DFT results

Mg3Se2S in Cc by HSEsol → unit cell volume (24 atoms) 591.1 Å³
NaCrSe2 in R-3m by PBE → unit cell volume (hexagonal axes, 12 atoms) 253.0 Å³